{"compound": "AlInSc₃N₅", "space_group": "Imm2", "method": "DFT-r2SCAN", "volume of the conventional unit cell [Å³]": 221.2, "number of formula units Z": 2, "volume per atom [Å³]": 11.06}
{"compound": "Zn2Ge2AsP3", "space_group": "C2", "method": "r²SCANh", "unit cell volume [Å³]": 327.2, "number of formula units Z": 2}
{"compound": "NaCl-type YbP", "method": "r²SCAN+rVV10", "unit cell volume (8 atoms) [Å³]": 173.8, "volume per atom [Å³]": 21.73}
{"compound": "Cs3AgC4", "space_group": "R-3m", "method": "DFT-r2SCAN", "cell volume (hexagonal axes) [Å³]": 761.8, "number of formula units Z": 3}
{"compound": "InGaAs2", "space_group": "Amm2", "method": "DFT-PBEsol", "unit cell volume [Å³]": 506.2, "number of atoms in the cell": 24, "volume per atom [Å³]": 21.09}
{"compound": "SnKSe₃", "space_group": "P1̄", "method": "r²SCAN+D3(BJ)", "unit cell volume (Z = 2) [Å³]": 306.3, "volume per atom [Å³]": 30.63}
{"compound": "GaAlIn₂Se₄", "space_group": "C2", "method": "DFT-r2SCAN", "cell volume V [Å³]": 436.6, "number of atoms in the cell": 16}
{"compound": "Sn₂InCuSiN₄", "space_group": "P1", "method": "r²SCAN+rVV10", "cell volume V [Å³]": 1392, "number of formula units Z": 8}